## AlS (P63/mmc)
r2SCAN+D3(BJ) results
lowest optical phonon at the zone centre (negative if imaginary): 27.24 cm⁻¹